Calculated properties

Cs6Ta5ReOCl4F30(1 -3 1) slab (space group P1) by r2SCAN+rVV10 (remark: perhaps lowered by a distortion) => surface formation energy 0.19 J/m^2
Zr2GaC (space group R-3m), (10-11) surface, ending in half a plane of Ga over Zr by r2SCAN => surface formation energy 2.06 J/m^2
pyrite-type CdSe2(2 0 1) slab (space group Pa-3) by r2SCAN+rVV10 => surface formation energy 0.56 J/m^2
Ti2ZnGe3 (titanium zinc germanide) (space group Amm2), (1 1 5) slab by r2SCAN => surface formation energy 1.33 J/m^2
calcium ferrite (CaFe2O4), (1 0 0) slab by r2SCAN => surface formation energy 1.23 J/m^2
YMn4Al8 intermetallic (space group I4/mmm), (1 0 0) slab by r2SCAN => surface formation energy 1.55 J/m^2
SrMgZn2Ge2 (strontium magnesium zinc germanide) (space group P-3m1), (11-20) slab, thickness t = 6.4 Å by r2SCAN => surface formation energy 0.83 J/m^2
PbAs2O6 (space group P-31m), (10-11) surface by r2SCAN => surface formation energy 0.57 J/m^2
Zn2In intermetallic (space group P63/mmc), (10-12) slab by r2SCAN (remark: perhaps lowered by a distortion) => surface formation energy 0.41 J/m^2
AgMgGaTe3 (silver magnesium gallium telluride) (space group Cc), (0 1 0) slab by r2SCAN+rVV10 => surface formation energy 0.39 J/m^2
Zn4Ga5Al3O16 (zinc gallium aluminum oxide) (space group Pmma), (1 1 1) slab by r2SCAN (remark: may be polar) => surface formation energy 1.70 J/m^2
NaSr3TaO6 (sodium strontium tantalum oxide) (space group R-3c), (01-12) slab, half a layer of NaSr termination above O by r2SCAN => surface formation energy 1.11 J/m^2
Hf2TiNb3O9N3(3 1 -1) slab (space group P21) by r2SCAN (remark: may be polar) => surface formation energy 1.41 J/m^2
Bi2TeSe2(10-17) slab (space group R-3m) by r2SCAN+rVV10 => surface formation energy 0.48 J/m^2
MnSn2 intermetallic (space group I4/mcm), (1 0 0) slab, Sn termination above Mn by r2SCAN => surface formation energy 0.93 J/m^2
BaSn2Sb2 (barium tin antimonide) (space group R-3m), (0001) slab, Sn termination above Sb by r2SCAN+rVV10 => surface formation energy 0.35 J/m^2
VO2(B), (4 0 -1) slab by r2SCAN+U => surface formation energy 0.85 J/m^2
V13Re2 (space group P-1), (-111) surface by r2SCAN => surface formation energy 2.93 J/m^2
MnGa3As4 (manganese gallium arsenide) (space group P-43m), (1 1 0) slab by r2SCAN => surface formation energy 0.70 J/m^2
InNb2O6 (indium niobium oxide) (space group C2/m), (2 0 1) slab, O termination above O and InNb2O2 by r2SCAN => surface formation energy 0.30 J/m^2
K6Mg3As4S14 (space group I213), (211) surface by r2SCAN (remark: may be polar) => surface formation energy 0.46 J/m^2
Sc3SnB (space group Pm-3m), (210) surface by r2SCAN => surface formation energy 1.78 J/m^2
HgZn2Se3 (space group Imm2), (010) surface by r2SCAN+rVV10 => surface formation energy 0.44 J/m^2
Ag2CdZn3Ga2Se8(0 0 1) slab (space group P1) by r2SCAN => surface formation energy 0.33 J/m^2